Simulation summary

With r²SCAN, we obtain for monoclinic SmZrF<sub>7</sub> (space group P2<sub>1</sub>) a rms displacement at 298 K (F, a) of 0.150 Å, a rms displacement at 298 K (F, b) of 0.155 Å and a rms displacement at 298 K (F, c) of 0.123 Å.
Calculations on monoclinic CaPb<sub>2</sub>O<sub>2</sub>Cl<sub>2</sub> (space group C2/m) with r²SCAN+rVV10 yield a bulk over shear modulus of 1.95, a longitudinal sound speed of 2.97 km/s, a transverse sound speed of 1.64 km/s, a mean sound speed of 1.83 km/s, a Debye temperature of 194 K and a minimum lattice thermal conductivity of 0.44 W/(m K).
Calculations on a film of Bi (0001) on Al-terminated Ta<sub>2</sub>AlC (0001) with r²SCAN+rVV10 yield a work of separation of 1.12 J/m², a work of adhesion (at most twice the metal's surface energy) of 0.62 J/m², a contact angle of 0 degrees and a spacing of 2.42 Å.
With r²SCAN, we obtain for the (100) face of A-site-ordered perovskite CaCu<sub>3</sub>Mn<sub>4</sub>O<sub>12</sub> (CaCu<sub>3</sub>O<sub>4</sub> termination above 2 O, from the bulk band edges) a surface electron affinity of 4.00 eV.
With r²SCAN, we obtain for rhombohedral Ti<sub>3</sub>Pd<sub>4</sub> (space group R-3) an energy of formation of -0.56 eV/atom.
Calculations on tetragonal CaInAs (space group P4/nmm) with r²SCAN+rVV10 yield a wavelength (dip in reflectance) of 400 nm and a reflectance (dip in reflectance) of 31 %.
With r²SCAN with HSE06 band edges, we obtain for the NiAs/InGaAs<sub>2</sub> (001) metal-semiconductor junction (remark: this method failed a lab check: a barrier's change between two contacts on one III–V crystal; this method failed a lab check: a barrier's change between two nitrides or other such compounds on Si or Ge) an electron barrier of 0.11 eV and a hole barrier of 0.41 eV.
Calculations on rhombohedral ScZr<sub>2</sub>Co<sub>9</sub> (space group R-3m) with r²SCAN yield a quadrupole coupling size (Zr) of 10.7 MHz and a highest NQR line (Zr) of 3.22 MHz.
Calculations on MgZnTe2 (space group Cm) with r²SCAN+rVV10 yield a bulk modulus of 44 GPa.
Calculations on electrons in Rb2CdCl4 (space group I4/mmm) with r²SCAN+SOC yield a Seebeck coefficient at 600 K (doping 1e+18 per cm³) of -514 μV/K, a Seebeck coefficient at 600 K (doping 1e+19 per cm³) of -318 μV/K and a Seebeck coefficient at 600 K (doping 1e+20 per cm³) of -146 μV/K.
With r²SCAN+rVV10, we obtain for orthorhombic Ba<sub>2</sub>InGeSe<sub>5</sub> (space group Cmc2<sub>1</sub>) a mean Bader charge (Ba) of 1.45 e, a mean Bader charge (In) of 1.11 e, a mean Bader charge (Ge) of 0.81 e and a mean Bader charge (Se) of -0.96 e.
Calculations on Mo2Co5Rh (space group Amm2) with r²SCAN yield a bulk modulus of 233 GPa.